Simulation summary

Al<sub>3</sub>Rh<sub>2</sub>Mo in P4/mmm, #123 by DFT-PBEsol → elastic stiffness constant C<sub>33</sub> 261.0 GPa, elastic stiffness constant C<sub>44</sub> 126.1 GPa, ν<sub>H</sub> 0.346
crystalline ZrC on amorphous HfO2 with 4.5 O/nm² between them by DFT (r2SCAN) (remark: a learned potential made the glass; this method failed its lab check) → metal gate effective work function 3.368 eV
SrTi<sub>4</sub>As<sub>6</sub>O<sub>24</sub> in R-3, #148 by DFT (r2SCAN) → energy separation between the two highest valence bands 0.00 eV
AlPd<sub>4</sub>Y in Cmmm, #65 by DFT (r2SCAN) → average volume per atom 17.4 Å^3/atom
TaOsCsO<sub>6</sub> in Imma, #74 by DFT (r2SCAN) → saturation magnetization 0.17 T, DOS spin polarization at E<sub>F</sub> 100 %
Mg2CoSn2 in P21/m by DFT (r2SCAN) → average volume per atom 21.0 Å^3/atom
ReNaO<sub>2</sub>F<sub>4</sub> in P-42<sub>1</sub>m, #113 by r²SCAN+rVV10 → mean Bader effective charge Q<sub>B</sub> of Na 0.91 e, mean Bader effective charge Q<sub>B</sub> of Re 3.23 e, mean Bader effective charge Q<sub>B</sub> of O -0.70 e, mean Bader effective charge Q<sub>B</sub> of F -0.69 e
beta-NaN<sub>3</sub> by MACE-MPA-0 (machine-learned potential) → average volume per atom 16.0 Å^3/atom
CuNi<sub>3</sub>Sr<sub>2</sub>Ge<sub>4</sub> in P-4m2, #115 by DFT (r2SCAN) → real part ε<sub>1</sub> of the complex permittivity for 633 nm light -7.3, ε<sub>2</sub> at 633 nm 9.8
HgRbBr<sub>3</sub>(110) surface in C2/m, #12, 8.3-Å-thick slab by DFT-PBEsol → surface electron affinity χ 4.06 eV
BiPdSbO6 in P312, holes by r²SCAN with spin–orbit coupling (remark: The undoped crystal's own electrons and holes change the coefficient by 10 μV/K or more up to 10¹⁹ per cm³ at 900 K, and the second set's often at heavier doping and lower temperature too. Those values hang on the gap, and on giving electrons and holes the same relaxation time. r2SCAN usually makes a gap too narrow. HSE06 gives these bands a gap of 1.62 eV) → Seebeck coefficient α for a doping density of 1e+18/cm³ at 600 K 739 uV/K, Seebeck coefficient α for a doping density of 1e+19/cm³ at 600 K 542 uV/K, Seebeck coefficient α for a doping density of 1e+20/cm³ at 600 K 346 uV/K, Seebeck coefficient α for a doping density of 1e+21/cm³ at 600 K 161 uV/K
SrAg2Te2 in P-3m1 by mBEEF → direction-averaged hole mass m<sub>h</sub> (harmonic mean) 0.256 m₀
K<sub>2</sub>SiC in Fd-3m, #227 by hybrid DFT (HSE06) → calculated band gap E<sub>g</sub> 2.43 eV
Al<sub>2</sub>Ru<sub>5</sub>Ta<sub>2</sub>Ti in P4/mmm, #123 by DFT-PBEsol → bulk resistivity at room temperature 12.9 μΩ-cm
Rh<sub>5</sub>Mg<sub>4</sub>Sc in P4/mmm, #123 by DFT (r2SCAN) → avg. Bader vol. (Sc) 9.7 Å^3, avg. Bader vol. (Mg) 5.2 Å^3, avg. Bader vol. (Rh) 24.1 Å^3
InMnLa<sub>3</sub>S<sub>7</sub> in P6<sub>3</sub>, #173 by DFT (r2SCAN) → energy above the convex hull 0.0 meV atom⁻¹, cohesive energy 5.11 eV per atom, density 4.69 g cm⁻³